formula & symmetry & system & method & remark & result \\
\hline
Lu$_{2}$CuO$_{4}$ & No. 139 & - & HSE06 & - & calculated least direct gap 3.31 eV \\
hexagonal perovskite Ba$_{5}$Nb$_{4}$O$_{15}$ (01$\bar{1}$1) surface & - & terminated by O over Ba, from the bulk band edges & HSE06 & - & surface ionization energy 4.50 eV \\
C$_{14}$H$_{28}$Li$_{4}$O$_{20}$ & No. 2 & - & r2SCAN+rVV10 & - & calculated band gap 3.02 eV \\
MoF$_{3}$ (0001) surface & No. 167 & terminated by half a layer of Mo over 3 F & r2SCAN+U & - & surface energy 1.27 J/m² \\
amorphous AlN & - & Ta on Al's site, mean over sites & HSE06 & this method missed its lab check in oxides; a learned potential made the glass; only 3 of 6 sites gave a value; often inside a band & vertical level above valence band (charge 0 to -1) 3.90 eV; vertical level below conduction band (charge 0 to -1) -0.40 eV \\
Pd2AgSn2 & P-3m1 & - & HISS+SOC & - & density of states within about 0.2 eV of the Fermi level 0.235 states/eV per atom \\
ScCdNi$_{4}$ & No. 216 & - & HSE06 & - & energy of formation -0.29 eV per atom \\
Zn$_{3}$CdBi$_{2}$P$_{2}$N$_{8}$ & No. 1 & - & PBEsol & - & calculated band gap 1.11 eV \\
ZrSiTe & P4/nmm & holes & r2SCAN + spin-orbit coupling & The undoped crystal's own electrons and holes change the coefficient by 10 μV/K or more up to 10²¹ per cm³ at 300 K, up to 10²¹ at 600 K and up to 10²¹ at 900 K, and the second set's often at heavier doping and lower temperature too. Those values, of which some even have their sign reversed, hang on the overlap, and on giving electrons and holes the same relaxation time. r2SCAN can close a real gap. HSE06 gives these bands no gap & Seebeck coefficient at 300 K (doping 1e+20 per cm³) -5 μV/K; Seebeck coefficient at 300 K (doping 1e+21 per cm³) -11 μV/K \\
Sc3TiGa12 & P4/mmm & - & r2SCAN & - & interband ε2 (3 eV) 18; interband ε2 (5 eV) 11 \\
Cu$_{2}$B$_{2}$Se$_{3}$S & No. 5 & - & r2SCAN & - & energy above hull 43 meV/atom; cohesive energy 4.08 eV/atom; density 5.37 g/cm³ \\
Pd$_{5}$PtSb$_{2}$ & No. 55 & - & r2SCAN & - & mean interband ε2 from 800 to 2500 nm 19 \\
Na$_{2}$AgScCl$_{6}$ & No. 146 & - & r2SCAN+rVV10 & - & energy above hull 11 meV/atom; cohesive energy 3.74 eV/atom; density 2.89 g/cm³ \\
C11H9ClN4OS2 & P-1 & - & r2SCAN+rVV10 & - & calculated least direct gap 2.89 eV \\
In$_{3}$Al$_{2}$Sb$_{5}$ (100) surface & No. 119 & 6.8 Å thick film & r2SCAN+D3(BJ) & - & calculated smallest direct gap 0.753 eV \\
Ni$_{6}$Al$_{2}$B & No. 225 & - & r2SCAN & - & unscreened plasma energy of free electrons 3.52 eV; lowest plasmon 18.31 eV; plasmonic quality −ε1/ε2 at 633 nm 0.60; sunlight absorbed by an opaque piece 39 %; daylight through a 10 nm film 33 %; mean interband ε2 from 800 to 2500 nm 46 \\
Sc$_{3}$AsP$_{2}$ & No. 164 & - & r2SCAN & - & unscreened plasma energy of free electrons 2.70 eV; lowest plasmon 0.64 eV; width of clear window above plasmon 0.00 eV; sunlight absorbed by an opaque piece 58 %; daylight through a 10 nm film 31 %; width of hyperbolic range 0.00 eV \\
HgBeS$_{2}$ & No. 33 & - & r2SCAN shifted to the HSE06 gap & - & calculated onset above band gap 0.06 eV; onset of direct absorption at 10 per μm 3.54 eV; direct absorption at 589 nm 0.00 per μm; efficiency of an ideal solar cell 0.5 μm thick by direct absorption 9.6 % \\
La$_{3}$Pd$_{3}$Sb$_{4}$ & No. 220 & - & r2SCAN+rVV10 & - & volume 25.0 Å³ per atom \\
SrY$_{3}$Ru & No. 51 & - & r2SCAN & - & electrons per atom (filled shells, Y 4d) 2.0; band centre from the Fermi level (filled shells, Y 4d) -1.44 eV; electrons per atom (filled shells, Ru 4d) 7.5; band centre from the Fermi level (filled shells, Ru 4d) -2.28 eV \\
Au$_{4}$InSb$_{3}$ & No. 65 & - & r2SCAN & - & states at Fermi level with spin-orbit coupling 0.43 per eV per atom \\
Zr3Rh2PdZnIn2 & Amm2 & - & r2SCAN & - & bulk modulus 138 GPa \\
LaTiBN & No. 129 & - & MACE-MPA-0 (machine-learned potential) & - & lowest optical phonon at the zone centre (negative if imaginary) 97.32 cm⁻¹ \\
pyrite CoS$_{2}$(100)/tetragonal In$_{2}$S$_{3}$(001) contact & - & - & r2SCAN+rVV10 with HSE06 band edges & this method failed a lab check: a barrier's change between two metals on one substrate & electron barrier 0.210 eV; hole barrier 1.72 eV \\
Co$_{2}$Rh$_{5}$Ir$_{2}$ & No. 12 & - & r2SCAN & - & sizes of spin moments (with spin-orbit coupling, Co) 2.05 μB \\
C$_{24}$H$_{18}$Cu$_{2}$I$_{2}$N$_{4}$O$_{3}$ & No. 5 & self-trapped hole & r2SCAN+rVV10 & no self-trapped carrier was found & trapping energy 0.00 eV \\
1T-ZrTe2 & P-3m1 & +1.5% uniaxial strain along [1-100] & rVV10 & - & density of states within about 0.2 eV of the Fermi level 0.310 states/eV per atom; mean Fermi velocity 4.017 10⁵ m/s; energy relative to the unstrained cell 1.247 meV/atom; uniaxial stress, positive in tension 0.889 GPa \\
Ti$_{2}$Ni$_{3}$Ge & No. 194 & - & r2SCAN & - & largest atomic moment 0.65 μB; magnetisation 0.28 T; size of the spin polarisation at Fermi level 51 %; lead of parallel spins over the best other order 13 meV per magnetic atom \\
matlockite-type SrClF & No. 129 & holes & HSE06 + spin-orbit coupling & - & Seebeck coefficient at 900 K (doping 1e+18 per cm³) 878 μV/K; Seebeck coefficient at 900 K (doping 1e+19 per cm³) 680 μV/K; Seebeck coefficient at 900 K (doping 1e+20 per cm³) 482 μV/K; Seebeck coefficient at 900 K (doping 1e+21 per cm³) 287 μV/K \\
AgZn2InTe4 & I-42m & holes & HSE06 + spin-orbit coupling & - & highest power factor over relaxation time (300 K) 5.6 ×10¹⁰ W/(m K² s); highest power factor over relaxation time (600 K) 16 ×10¹⁰ W/(m K² s); highest power factor over relaxation time (900 K) 30 ×10¹⁰ W/(m K² s) \\
In$_{3}$Se & No. 74 & - & r2SCAN+rVV10 & - & colour CIELAB (L*) 81; colour CIELAB (a*) 0.00; colour CIELAB (b*) 0.00; colour CIELAB (C*) 0.00 \\
RbCr$_{3}$O$_{8}$ & No. 12 & - & r2SCAN+U & - & nearest neighbours (Cr–O) 1.60 Å; nearest neighbours (Rb–O) 2.95 Å \\